According to r2SCAN+U, V3GaO8 [Cm] has a d(log moment)/d(log volume) of -0.28 and a bulk modulus of 147 GPa.
According to r²SCAN, SnInAg5 [C2/c] has a bulk elastic modulus of 86 GPa.
At the r²SCAN level, Ca2NiAs2 [Cmc21] shows a 3d orbital population per Ni atom (occupied states) of 8.8, a barycentre of the filled part of the Ni 3d band referenced to the Fermi energy of -2.01 eV, a 4s orbital population per As atom (occupied states) of 1.8, a barycentre of the filled part of the As 4s band referenced to the Fermi energy of -10.47 eV, a 4p orbital population per As atom (occupied states) of 4.6 and a barycentre of the filled part of the As 4p band referenced to the Fermi energy of -2.32 eV.
At the SevenNet-l3i5 (machine-learned potential) level, YSeF [P4/nmm] (remark: without LO-TO splitting) shows a highest-frequency Γ mode without LO–TO splitting of 274 cm⁻¹.
At the r²SCAN level, Pd2Rh2Ce2LaSi4 [Immm] shows a 4f orbital population per Ce atom (occupied states) of 1.1, a barycentre of the filled part of the Ce 4f band referenced to the Fermi energy of -0.40 eV, a 4d orbital population per Rh atom (occupied states) of 8.3, a barycentre of the filled part of the Rh 4d band referenced to the Fermi energy of -3.33 eV, a 4d orbital population per Pd atom (occupied states) of 9.2 and a barycentre of the filled part of the Pd 4d band referenced to the Fermi energy of -3.71 eV.
According to r²SCAN, TaSBr [F-43m] has a calculated band gap Eg of 0.31 eV.
At the r²SCAN level, Sc3BS6 [Cmc2_1] shows an electric field gradient Vzz at B of 0.141 ×10²¹ V/m², a B-site field-gradient asymmetry parameter of 0.16, a magnitude of CQ(B) of 0.138 MHz and a position of the highest-frequency peak in the boron NQR spectrum of 0.069 MHz.
At the r²SCAN level, CeBa6O8 [Fm-3m] (remark: without LO-TO splitting) shows a highest-frequency Γ mode without LO–TO splitting of 507 cm⁻¹.
At the r²SCAN level, PtCa2SrBa [P4/mmm] shows a λ_dip (reflectance) of 410 nm and a R_min at the reflectivity dip of 30 %.
At the r²SCAN level, Re4Ti4H [P4/mmm] shows a shear modulus μ of 85 GPa and a Young modulus of 229 GPa.
According to HSE06, interstitial N in amorphous La2Hf2O7 (mean over sites) (remark: this method failed its lab check; a learned potential made the glass) has an effective electron–electron correlation energy U (charge state 0) of 0.10 eV, an effective electron–electron correlation energy U (charge state -1) of 0.78 eV and an effective electron–electron correlation energy U (charge state -2) of -0.87 eV.
At the r²SCAN level, Al2SrGe2O8 [P-3] shows a phonon cut-off frequency ν_max of 1148 cm⁻¹, a highest Γ-point LO phonon wavenumber of 1148 cm⁻¹, a first moment of the normalized phonon density of states of 427 cm⁻¹, a Debye temp. (from avg. phonon frequency) of 818 K, a widest phononic band gap of 135 cm⁻¹ and a zero-point energy of 79.3 meV atom⁻¹.